Simulation summary

formula & space group & functional & result \\
\hline
Ca$_2$Ni$_4$GeSi & P$\bar{3}$m1, No. 164 & r²SCAN & conventional cell volume 136.6 Å³; number of formula units Z 1 \\
Pb2Sn2SeS2Te & Pmmm & r²SCAN & cell volume (8 atoms) 226.7 Å³ \\
(C$_2$H$_4$O)(Br$_2$) & P$\bar{1}$, No. 2 & r2SCAN+D4 & volume of the unit cell 270.5 Å³; number of atoms in the cell 18; volume per atom 15.03 Å³ \\
Al$_4$GeO$_4$ & Cmc2$_1$, No. 36 & SevenNet-l3i5 (machine-learned potential) & unit cell volume 579.1 Å³; number of formula units Z 4; volume per atom 16.09 Å³ \\